WAs (Pnma, orthorhombic) | CHGNet 0.3.0 (machine-learned potential) | unit cell volume 133.4 Å³ | number of formula units Z 4
Ti6Fe7Zn5 (P-3m1, trigonal) | DFT (r2SCAN) | unit cell volume 498.2 Å³ | number of formula units Z 2 | volume per atom 13.84 Å³
MgHfB4 (Immm, orthorhombic) | DFT (r2SCAN) | unit cell volume 117.2 Å³ | number of atoms in the cell 12
Y4RuNi3 (P4/mmm, tetragonal) | DFT (PBEsol) | unit cell volume 149.1 Å³ | number of atoms in the cell 8